Computed values

r2SCAN run on triclinic BeB9O13(OH)3 (P1, triclinic) finished: unit cell volume = 204.4 Å³, number of atoms in the cell = 29, volume per atom = 7.050 Å³
HSE06+D3 run on orthorhombic Ge3Se5F2 (C2221, orthorhombic) finished: unit cell volume (40 atoms) = 934.4 Å³, volume per atom = 23.36 Å³
PET-OMat (a learned potential that was trained on PBE), at its own relaxed structure and not DFT's run on rock-salt thorium(IV) carbide (Fm-3m, cubic) finished: unit cell volume = 153.4 Å³, number of atoms in the cell = 8
r²SCAN+D4 run on Na6OSe2 (P-3m1) finished: unit cell volume = 178.1 Å³, number of formula units Z = 1
PET-OMat-S (machine-learned potential) run on cubic Sc-Pt-Cu-Sn compound ScPtCuSn (F-43m, cubic) finished: unit cell volume (Z = 4) = 276.8 Å³
PBE run on orthorhombic Ca-Y-Pt compound CaY2Pt (Pnma, orthorhombic) finished: unit cell volume = 456.8 Å³, number of formula units Z = 4, volume per atom = 28.55 Å³
vdW-DF-C09 run on beta-oxygen (R-3m, rhombohedral) finished: unit cell volume (hexagonal axes) = 88.98 Å³, number of atoms in the cell = 6, volume per atom = 14.83 Å³
PBEsol run on tetragonal yttrium aluminum indium nitride YAl2InN4 (I-4m2, tetragonal) finished: unit cell volume (Z = 2) = 178.1 Å³
HSE06 run on tetragonal TiMoVCrC2 (P4mm, tetragonal) finished: unit cell volume (6 atoms) = 65.53 Å³, volume per atom = 10.92 Å³
r2SCAN run on Ag4ICl3 (Pm-3m) finished: unit cell volume (8 atoms) = 186.6 Å³
PBEsol run on orthorhombic Ti-Ta-Mo compound Ti2TaMo3 (Cmmm, orthorhombic) finished: unit cell volume (12 atoms) = 189.0 Å³
PBE run on orthorhombic V-Mn compound V3Mn (Cmmm, orthorhombic) finished: unit cell volume = 101.2 Å³, number of atoms in the cell = 8, volume per atom = 12.65 Å³